Task: estimate the r²SCAN result for titanium tantalum nitride (Ti₇TaN₈) (Fm3̄m).
Answer: ΔVZP/V_static 0.73 % of volume, volume V at T = 300 K 9.75 Å^3/atom, ρ(300 K) 6.69 g/cm³, static-lattice bulk modulus 300 GPa, bulk modulus B at 0 K 292 GPa and bulk modulus B at 300 K 288 GPa